formula & symmetry & method & remark & enthalpy of formation [eV atom⁻¹] & measured \\
\hline
Ba1 Ni1 O5 Y2 & No. 71 & r2SCAN+U & - & -3.1 & - \\
Cu1 La1 O2 & No. 205 & PBE & - & -2.1 & - \\
Ba1 Dy1 La1 Mg1 S4 Se1 & No. 36 & PBE & - & -2.0 & - \\
Ca1 Pb1 Te2 & No. 123 & r2SCAN+rVV10 & - & -1.2 & - \\
sodium iodide (NaI) & No. 194 & PBE & - & -1.3 & NaI (Fm-3m): formation enthalpy -287.8 kJ/mol (298 K) \\
Mg2GeO3(TeO3) & R-3 & r2SCAN+rVV10 & - & -2.1 & - \\
Cl1 I3 Se1 & No. 217 & r2SCAN+D4 & - & 0.0 & - \\
Ba1 F6 Sr2 & No. 139 & PBE0 & - & -4.1 & - \\
B2 F7 K1 & No. 148 & r2SCAN & - & -3.1 & - \\
TlI3Cl6 & R-3 & r2SCAN & - & -0.4 & - \\
Ac2 Cu1 O4 & No. 139 & HSE06 & - & -2.7 & - \\
rubidium hexafluoroniobate (RbNbF$_6$) & No. 148 & r2SCAN & - & -3.4 & - \\
CsKAg & Cmcm & r2SCAN & - & 0.1 & - \\
CsCO2N4 & P-1 & r2SCAN & - & -0.2 & - \\
Ir1 O4 V1 & No. 13 & r2SCAN & - & -1.7 & - \\
Al3 Ce3 Cu1 Ga2 & No. 189 & PBE & - & -0.5 & - \\
Ti1 W1 & No. 227 & r2SCAN & - & 0.0 & - \\
Br3 Cd1 Cl3 Cs2 Pb1 & No. 65 & PBEsol & doubtful: it includes the strain energy of another functional's geometry & -1.4 & - \\
La1 Li1 Te1 & No. 194 & PBE & - & -1.0 & - \\
Al1 C1 N1 Ti1 & No. 160 & revTPSS & doubtful: it includes the strain energy of another functional's geometry & -0.9 & - \\
Ni1 Pd1 Zn2 & No. 225 & r2SCAN & - & -0.4 & - \\
trigonal magnesium antimonide & - & r2SCAN+rVV10 & - & -0.5 & formation enthalpy -71.7 kcal/mol, or -0.622 eV/atom (298 K) \\
B1 Be1 Mo1 & No. 194 & r2SCAN & - & -0.4 & - \\
Ba1 O8 S2 Sn1 & No. 5 & PBE & - & -1.8 & - \\